Simulation summary

According to r2SCAN shifted to the HSE06 gap, K2U3O8(IO3)4 (P-1) has a principal refractive index at 589 nm (axis nearly normal to the ab plane) of 1.85, a refractive index at 589 nm in a direction 37° from the b axis of 1.99 and a principal refractive index at 589 nm (38° from a) of 2.00.

At the DFT-r2SCAN level, HgBeS2 (I-42d, no. 122) (temperature: 300, carriers: holes, doping: 19) shows a bandgap calculated with spin–orbit coupling (SOC) of 1.88 eV.

According to SevenNet-0 (machine-learned potential), MgCu2-type erbium dialuminide ((001)-plane biaxial strain: +2.4%, cell clamped out of plane) has an E_strained − E_unstrained of 12.73 meV/atom and a ⟨σ∥⟩ (tension positive) of 4.036 GPa.

At the HSE06 + spin-orbit coupling level, tetragonal silver(II) oxide shows a Seebeck coefficient S of the undoped material at 600 K of -177 μV K⁻¹ and a Seebeck coefficient S of the undoped material at 900 K of -99 μV K⁻¹.

According to r2SCAN+U, NiFeIrO6 (P-31c, no. 163) has an electric field gradient Vzz at O of 5.24 ×10²¹ V/m², an electric field gradient asymmetry η at the oxygen nucleus of 0.80, an O quadrupolar coupling magnitude of 3.24 MHz and a highest O NQR frequency of 0.887 MHz.

At the DFT-r2SCAN level, BaAgW2O8 (P-1, no. 2) shows an average spin moment ms per Ag site including the moments it induces of 0.74 μ_B.

According to DFT-r2SCAN, Co6Ni9Ga(0001) surface (P-6m2, no. 187) has a surface energy per unit area of 2.05 J m-2.

At the r2SCAN+rVV10 with HSE06 band edges level, antisite Zn on the Te sublattice in hexagonal zinc telluride (P6_3mc, no. 186) (defect formation energy minimized over growth conditions) shows a defect formation energy at mid-gap of 2.72 eV.

At the r2SCAN with HSE06 band edges level, Zr2Ag on Si(111) (remark: this method failed its lab check) shows a Schottky barrier height for electrons of 0.24 eV and a Schottky barrier height for holes of 0.87 eV.

At the DFT-r2SCAN level, ScZr4N5 (I4/m) shows a mean Bader basin volume V_Bader of Sc of 8.8 Å^3, a mean Bader basin volume V_Bader of Zr of 11.4 Å^3 and a mean Bader basin volume V_Bader of N of 12.9 Å^3.

According to DFT-r2SCAN, MgCo2B2 (Fddd, no. 70) has an unscreened Drude plasma energy of 1.70 eV, a lowest principal unscreened plasma frequency of 0.91 eV, a lowest plasmon excitation energy of 19.33 eV, a −Re(ε)/Im(ε) at a wavelength of 633 nm of 0.07, a percentage of solar radiation absorbed by an opaque slab of 49 % and a visible light transmittance of a 10 nm film of 34 %.

According to DFT-r2SCAN, BaPd2InSb (P4/nmm, no. 129) has a number of 5p electrons per indium atom in filled states of 2.1, a normalized first moment of the occupied In 5p projected density of states about EF of -2.55 eV, a number of 5s electrons per antimony atom in filled states of 1.7, a normalized first moment of the occupied Sb 5s projected density of states about EF of -9.57 eV, a number of 5p electrons per antimony atom in filled states of 3.8 and a normalized first moment of the occupied Sb 5p projected density of states about EF of -2.96 eV.

According to DFT-r2SCAN, MnNiIrGa (I-4m2, no. 119) has a plasma energy of 2.88 eV, a root-mean-square Fermi velocity of 4.68 ×10⁵ m/s, a ρ0 × λ of 29.6 ×10⁻¹⁶ Ω m², a lowest free-carrier plasma energy of 2.50 eV, a maximum plasma frequency of 3.53 eV and a product of bulk resistivity and mean free path (ρ0λ) along the optimal axis of 22.2 ×10⁻¹⁶ Ω m².

At the DFT-r2SCAN level, Ca2PdRuO6 (C2/m) shows an elastic stiffness C11 of 261 GPa, an elastic stiffness C12 of 100 GPa, an elastic stiffness C13 of 156 GPa, an elastic stiffness C22 of 241 GPa, an elastic stiffness C23 of 124 GPa and an elastic stiffness C33 of 254 GPa.

At the DFT-r2SCAN level, Ni9Ge2S2 (I-4m2, no. 119) shows a volume-normalized absorption cross section of a small nanosphere in water (400–700 nm) of 21 μm²/μm³ and a volume-normalized absorption cross section of a small nanosphere in water (700–1350 nm) of 3.5 μm²/μm³.

According to DFT-HSE06, Cu2GeO3 (C2/c) has a computed direct band gap of 2.57 eV, a ρ of 5.57 g cm⁻³ and an energy relative to competing phases of 87 meV/atom.

At the perturbation theory (r2SCAN) level, Ga4Se3S (P6_3mc, no. 186) shows an ε∞ (AMSET input) of 6.6.

According to r2SCANh, of the electrons alone, at long wavelengths, lithium zinc niobate (LiZnNbO4) (Imma, no. 74) has a refractive index anisotropy (Δn) of 0.237 and an optical index n of 2.046.

According to r2SCAN+D3(BJ), Pt2PdSe6 (P-31m, no. 162) (+0.75% shear, axes [11-20] and [1-100]) has a DOS within ~0.2 eV of EF of 0.236 states/eV per atom, an E_strained − E_unstrained of 0.207 meV/atom and a shear component of the stress tensor of 0.433 GPa.

At the r2SCAN+rVV10 level, a hexagonal cobalt(0001)/tetragonal TiAlN2(001) [rock salt (100)] stack shows an ideal work of separation (W_sep) of 3.26 J m-2, a d_min (film–substrate) of 2.11 Å and a ΔΦ (film relative to the substrate) of 3.50 eV.

According to r2SCAN+rVV10, MoPd4 (R-3m, no. 166) has a G of 57 GPa and a Young's modulus of 157 GPa.

At the r2SCAN+rVV10 level, Ca2SnSe3(0001) surface (P-3m1, no. 164) (terminated by a half-occupied layer of Sn over Se, from the bulk band edges) shows an E_vac − E_VBM of 4.37 eV.

According to DFT-HSE06, CsBrF (I4/mmm) has a compression modulus of 17 GPa.

According to r2SCAN+rVV10 with HSE06 band edges, a vacant F site in SrSb2F12 (P-1, no. 2) (Wyckoff position 2i (0.44, 0.79, 0.09)) (remark: further charges may be stable) has a (+1/0) thermodynamic transition level above the valence band edge of 5.12 eV, a (+1/0) thermodynamic transition level below the conduction band edge of 2.12 eV, a (0/−1) thermodynamic transition level above the valence band edge of 5.16 eV and a (0/−1) thermodynamic transition level below the conduction band edge of 2.08 eV.

According to r2SCAN+U, Rb2VF5 (P4/mmm, no. 123) has a V quadrupolar coupling magnitude of 8.18 MHz and a highest V NQR frequency of 1.75 MHz.

At the r2SCAN+U level, nickel metavanadate (NiV2O6) (C2/c, no. 15) shows a net spin moment of 0.22 μ_B/atom.

According to r2SCAN+rVV10, tungsten(110) deposited on zirconia(100) (polar orthorhombic hafnia structure) has a film–substrate separation of 1.45 Å.

At the DFT-r2SCAN level, Ca3Au2Zn (P4/mmm, no. 123) shows an atomic volume of 23.7 Å^3/atom.

According to r2SCAN + spin-orbit coupling, holes in SnSi2O6 (C2/c, no. 15) has a S at carrier concentration 1e+18 cm⁻³ and T = 300 K of 746 μV K⁻¹, a S at carrier concentration 1e+19 cm⁻³ and T = 300 K of 548 μV K⁻¹, a S at carrier concentration 1e+20 cm⁻³ and T = 300 K of 350 μV K⁻¹ and a S at carrier concentration 1e+21 cm⁻³ and T = 300 K of 159 μV K⁻¹.

At the DFT-PBEsol level, CdZn5Se3Te3 (Cm, no. 8) shows a computed largest eigenvalue gap in the neighborhood of the Fermi level of 0.896 eV and a computed highest occupied to lowest unoccupied eigenvalue gap of 0.896 eV.

At the r2SCAN, against HSE06's band edges level, a Cr-for-As substitution in AsIO5 (Cc, no. 9) shows a position of the defect's donor level below E_CBM of 1.78 eV, an acceptor level position above Ev of 2.14 eV and a depth of the defect's deepest level from the nearer band edge of 1.78 eV.

According to DFT-PBEsol, CaIr2SiPb (I4mm, no. 107) (fixed CaIr2SiGe cell) has a lowest ω_opt(Γ) (< 0 if imaginary) of 96.35 cm⁻¹.